Calculated properties

Q: What does OFR2 give for SrGa₂P₂ in #166?
A: The unit cell volume (hexagonal axes, Z = 3) is 329.7 Å³ and the volume per atom is 21.98 Å³.

Q: What does DFT (PBEsol) give for monoclinic ZrO₂?
A: The unit cell volume (Z = 4) is 139.8 Å³.